Simulation summary

At the r²SCAN+rVV10 level, Tl3Pu2O7 (Cmmm) shows a sizes of spin moments (with spin-orbit coupling, Pu) of 2.15 μB. According to r2SCAN meta-GGA, NiRhPt14 (#38) has a sizes of spin moments (with spin-orbit coupling, Ni) of 1.16 μB, a sizes of spin moments (with spin-orbit coupling, Rh) of 0.79 μB, a sizes of spin moments (with spin-orbit coupling, Pt) of 0.20 μB and a net spin moment (with spin-orbit coupling) of 4.52 μB per formula unit. According to r2SCAN meta-GGA, Hf2CoAs (#11) has a sizes of spin moments (with spin-orbit coupling, Co) of 0.77 μB. According to r2SCAN meta-GGA, Sc2TaNbGe2 (#115) has a sizes of spin moments (with spin-orbit coupling, Sc) of 0.26 μB and a net spin moment (with spin-orbit coupling) of 1.15 μB per formula unit. According to r²SCAN+U, RbPuF4 (#62) has a sizes of spin moments (with spin-orbit coupling, Pu) of 4.23 μB. At the r²SCAN+rVV10 level, PaHBr2 (P63/mmc) shows a sizes of spin moments (with spin-orbit coupling, Pa) of 1.09 μB and a net spin moment (with spin-orbit coupling) of 1.94 μB per formula unit. At the r²SCAN+rVV10 level, RbK3U2Te6 (#12) shows a sizes of spin moments (with spin-orbit coupling, U) of 2.09 μB and a net spin moment (with spin-orbit coupling) of 3.83 μB per formula unit. According to r2SCAN meta-GGA, SrPtSbO6 (#149) has a sizes of spin moments (with spin-orbit coupling, Pt) of 0.25 μB and a net spin moment (with spin-orbit coupling) of 0.80 μB per formula unit. According to r²SCAN+U, Ba4Sn3MoO12 (#139) has a sizes of spin moments (with spin-orbit coupling, Mo) of 1.12 μB. At the r²SCAN+U level, BiMgFeO5 (P21/c) shows a sizes of spin moments (with spin-orbit coupling, Fe) of 3.85 μB. According to r2SCAN meta-GGA, CrIrAl5 (P4/mmm) has a sizes of spin moments (with spin-orbit coupling, Cr) of 3.26 μB and a net spin moment (with spin-orbit coupling) of 3.27 μB per formula unit. At the r²SCAN+rVV10 level, Tl2Ag2UTe4 (#12) shows a sizes of spin moments (with spin-orbit coupling, U) of 2.03 μB. According to r2SCAN meta-GGA, Hf2CuZn (Fm-3m) has a sizes of spin moments (with spin-orbit coupling, Hf) of 0.26 μB and a net spin moment (with spin-orbit coupling) of 0.99 μB per formula unit. At the r²SCAN+U level, Pb2NiNpO8 (Cmmm) shows a sizes of spin moments (with spin-orbit coupling, Ni) of 1.69 μB and a sizes of spin moments (with spin-orbit coupling, Np) of 0.96 μB. At the r2SCAN meta-GGA level, Ni2Pt9Au (P4/mmm) shows a sizes of spin moments (with spin-orbit coupling, Ni) of 1.06 μB. At the r²SCAN+U level, NaPu2Br6 (#146) shows a sizes of spin moments (with spin-orbit coupling, Pu) of 5.05 μB and a net spin moment (with spin-orbit coupling) of 10.74 μB per formula unit.